Simulation summary

1. rhombohedral Ta2NbB6 (space group R-3m): HSE06 density of states within about 0.2 eV of the Fermi level 0.274 states/eV per atom
2. hexagonal Y2In (space group P63/mmc), +1.2% [1-100] uniaxial strain: PBEsol density of states within about 0.2 eV of the Fermi level 1.373 states/eV per atom, energy relative to the unstrained cell 0.520 meV/atom, uniaxial stress, positive in tension 0.578 GPa
3. tetragonal MgHg4O5 (space group I4/m): LDA density of states within about 0.2 eV of the Fermi level 0.319 states/eV per atom
4. SrCuZn3 (space group Cmcm), (100) surface, 6.0 Å film: PBEsol density of states within about 0.2 eV of the Fermi level 0.539 states/eV per atom
5. monoclinic AlGe (space group Cm): HISS density of states within about 0.2 eV of the Fermi level 0.165 states/eV per atom, mean Fermi velocity 12.51 10⁵ m/s
6. orthorhombic TiTe3 (space group Cmcm): rev-vdW-DF2 density of states within about 0.2 eV of the Fermi level 0.382 states/eV per atom
7. CoPt2Ni, thin (100)-oriented layer, approximately 9 Å in thickness, {110}-oriented in the parent tetragonal frame, ruthenium in place of the outermost platinum: HISS density of states within about 0.2 eV of the Fermi level 0.251 states/eV per atom, spin polarisation near the Fermi level -32.60 %, largest spin moment on one atom 2.459 μB
8. monoclinic AsP3 (space group Cm): r2SCAN+rVV10 density of states within about 0.2 eV of the Fermi level 0.061 states/eV per atom
9. ScPt2Zn (space group I4/mmm), -2.25% uniaxial strain along [100], other dimensions held: optB86b-vdW density of states within about 0.2 eV of the Fermi level 0.293 states/eV per atom, mean Fermi velocity 7.334 10⁵ m/s
10. tetragonal Mg3Sc4Al (space group P4/mmm): MS-B86bl density of states within about 0.2 eV of the Fermi level 0.860 states/eV per atom
11. MnFe2Co2 (space group Fmm2): AM05 density of states within about 0.2 eV of the Fermi level 1.359 states/eV per atom, spin polarisation near the Fermi level -7.95 %, largest spin moment on one atom 2.522 μB
12. B2 RuAl, (110) biaxial strain, ε_∥ = +1%, ε_⊥ = 0: vdW-DF-cx density of states within about 0.2 eV of the Fermi level 0.827 states/eV per atom, mean Fermi velocity 5.385 10⁵ m/s, energy relative to the unstrained cell 4.256 meV/atom, mean in-plane stress, positive in tension 4.836 GPa